DFT results

Calculations on SrAlGeBO6 in P21/c with DFT-r2SCAN yield a D_calc of 4.74 g/cm3, an E_hull (compound itself excluded from the hull) of 100 meV atom⁻¹ and a cohesion energy of 5.92 eV per atom.